Computed values

1. Ag2CuSn (space group P21/m, No. 11): PBEsol cell volume (Z = 2) 134.3 Å³
2. KCuMnS3 (space group P21/m, No. 11): r2SCAN unit cell volume (Z = 2) 243.5 Å³, volume per atom 20.29 Å³
3. nitratine (sodium nitrate): PBE unit-cell volume (hexagonal axes) 393.3 Å³, number of atoms in the cell 30
4. wurtzite zinc oxide (space group P63mc, No. 186): revPBE+D3(BJ) volume of the conventional unit cell (Z = 2) 48.65 Å³